First-principles data

Task: estimate the r2SCAN shifted to the HSE06 gap result for CsNbB$_{2}$O$_{6}$ (Pmn2$_{1}$).
Answer: E$_{onset}$ (direct absorption, α = 1/μm) 5.44 eV, theoretical excess of the optical onset over the energy gap 0.62 eV, E$_{onset}$ (direct absorption, α = 10/μm) 5.75 eV, linear absorption coefficient (direct transitions, 589 nm) 0.00 per μm and ideal PCE at 0.5 μm absorber thickness (direct transitions only) 0.0 %

Task: estimate the DFT-HSE06 result for the (100) surface of Au2Ag8In (C2/m) (14.2 Å film) (remark: doubtful: it includes the strain energy of another functional's geometry).
Answer: surface energy per unit area 0.99 J m-2

Q: What does DFT-r2SCAN give for Cs$_{2}$Pt (P6$_{3}$/mmc)?
A: The density of states effective mass for electrons is 4.6 m0, the effective conduction band density of states (300 K) is 2.5e+20 cm⁻³, the energy difference between the first and second conduction bands is 0.00 eV, the hole effective mass is 7.7 m0, the hole DOS mass m$_{dh}$ is 20 m0 and the valence-band effective DOS at 300 K is 2.3e+21 cm⁻³.

Q: What does r2SCAN+rVV10, from the optical spectrum give for Ti$_{4}$NiBi$_{2}$ (I4/mcm)?
A: The ω$_{p}$,intra is 1.10 eV.

Task: estimate the DFT-HSE06 result for a native arsenic interstitial (As$_\text{i}$) in luzonite-type In$_{0.25}$Ga$_{0.75}$As.
Answer: (+1/0) level relative to the valence band maximum 1.00 eV and (+1/0) level's depth below the conduction band minimum 0.00 eV

Task: estimate the DFT-HSE06 result for substitutional nitrogen on the tellurium site (N$_\text{Te}$) in BiSb$_{7}$Te$_{12}$ (C2/m) (site 8j at 0.03 0.38 0.35).
Answer: (0/-1) level relative to the valence band maximum 0.00 eV and (0/-1) level's depth below the conduction band minimum 0.48 eV

Task: estimate the DFT-r2SCAN result for a boron–nitrogen defect pair (B$_\text{C}$–N$_\text{C}$) in cubic diamond (C).
Answer: (0/-1) level relative to the valence band maximum 4.09 eV

Q: What does r2SCAN+U give for Cr(OH)F (P2$_{1}$2$_{1}$2$_{1}$)?
A: The absolute value of eQV_zz/h at the oxygen nucleus is 4.91 MHz, the highest nuclear quadrupole resonance frequency of oxygen is 1.45 MHz, the EFG V$_{zz}$ (H) is 3.36 ×10²¹ V/m², the asymmetry parameter η of the H EFG tensor is 0.04, the absolute value of eQV_zz/h at the hydrogen nucleus is 0.232 MHz and the highest nuclear quadrupole resonance frequency of hydrogen is 0.177 MHz.

Q: What does DFT-r2SCAN give for a-Si–Zr–O–N (36.2 at.% Si, 4.9 at.% Zr, 11.8 at.% O and 47.1 at.% N) (remark: a learned potential made the glass)?
A: The total dielectric constant (electronic + ionic) is 9.300.

Q: What does PET-MAD-S 1.6 (machine-learned potential) give for La$_{2}$Rh (R$\bar{3}$m) (-0.8% biaxial strain in the (0001) plane)?
A: The lowest q = 0 optical phonon frequency ν$_{opt}$ (minus sign if imaginary) is 72.01 cm^-1.

Task: estimate the DFT-r2SCAN result for CaPt$_{4}$Si$_{2}$ (P4$_{2}$/mnm).
Answer: mean Bader atomic volume of calcium 12.3 Å³, mean Bader atomic volume of platinum 20.2 Å³ and mean Bader atomic volume of silicon 10.8 Å³

Task: estimate the DFT-r2SCAN result for Li$_{2}$Ga$_{2}$GeS$_{6}$ (Fdd2).
Answer: average net Bader charge per Li atom 0.91 e, average net Bader charge per Ga atom 1.31 e, average net Bader charge per Ge atom 1.45 e and average net Bader charge per S atom -0.98 e

Task: estimate the DFT-r2SCAN result for YSe2 (P4/nmm).
Answer: bare plasma frequency ω$_{pl}$ 5.41 eV, rms electron group velocity at E$_{F}$ 13.9 ×10⁵ m/s, ρλ 23.4 ×10⁻¹⁶ Ω m², ħω_p,min 0.24 eV, max. plasma freq. 6.63 eV and ρ × λ (best axis) 15.6 ×10⁻¹⁶ Ω m²

Task: estimate the r2SCAN shifted to the HSE06 gap result for Sr$_{2}$NpVO$_{6}$ (P2$_{1}$/c).
Answer: theoretical excess of the optical onset over the energy gap 0.09 eV, E$_{onset}$ (direct absorption, α = 10/μm) 2.12 eV, linear absorption coefficient (direct transitions, 589 nm) 8.6 per μm and ideal PCE at 0.5 μm absorber thickness (direct transitions only) 21.4 %

Task: estimate the DFT-r2SCAN result for CaMg$_{6}$Ag$_{4}$ (P$\bar{6}$m2).
Answer: hyperbolic bandwidth 0.00 eV and mean ε2 over 800–2500 nm (interband only, no Drude term) 50

Q: What does r2SCAN+rVV10 give for a-Bi–Ba–O (27.6 at.% Bi, 15.5 at.% Ba and 56.9 at.% O) (remark: a learned potential made the glass; this method failed its lab check; its conductivities tend to be low)?
A: The vibrational thermal conductivity at 600 K in the Allen–Feldman model is 0.447 W/(m K).

Task: estimate the DFT-r2SCAN result for Ba$_{2}$MgSeO$_{6}$ (Fm$\bar{3}$m).
Answer: electron effective mass 0.33 m0

Q: What does GW (G0W0@PBEsol) give for Ba2Si3O8 (P21)?
A: The theoretical minimum direct energy gap is 6.726 eV.

Q: What does DFT-r2SCAN give for Zr$_{3}$RhGa$_{5}$ (P$\bar{6}$2m)?
A: The bare plasma frequency ω$_{pl}$ is 3.19 eV, the rms electron group velocity at E$_{F}$ is 4.52 ×10⁵ m/s, the ρλ is 22.8 ×10⁻¹⁶ Ω m², the ħω_p,min is 2.91 eV, the max. plasma freq. is 3.69 eV and the ρ × λ (best axis) is 14.3 ×10⁻¹⁶ Ω m².

Q: What does DFT-PBEsol give for LaPd$_{4}$Al$_{3}$ (R$\bar{3}$m)?
A: The lowest q = 0 optical phonon frequency ν$_{opt}$ (minus sign if imaginary) is 76.31 cm^-1.

Q: What does r2SCAN with HSE06 band edges give for a native oxygen interstitial (O$_\text{i}$) in MgSb$_{2}$O$_{4}$ (P4$_{2}$/mbc) (in the growth that favours it most)?
A: The ΔE$_{f}$(q = +1) with the Fermi energy at the VBM is 1.20 eV, the ΔE$_{f}$(q = 0) with the Fermi energy at the VBM is 1.97 eV, the ΔE$_{f}$(q = -1) with the Fermi energy at the VBM is 4.01 eV and the ΔE$_{f}$(q = -2) with the Fermi energy at the VBM is 6.28 eV.

Task: estimate the PET-MAD-S 1.6 (machine-learned potential) result for NaCaYF$_{6}$ (P3) (remark: without LO-TO splitting).
Answer: highest phonon wavenumber at q = 0 (without LO–TO splitting) 434 cm^-1

Q: What does DFT-r2SCAN give for Hf$_{2}$WO$_{6}$F$_{2}$ (Cmm2)?
A: The enthalpy of formation is -3.29 eV per atom.

Task: estimate the r2SCAN+U result for Sr2LaWO6 (P-1).
Answer: separation of the two highest valence bands in the VBM spin channel 0.02 eV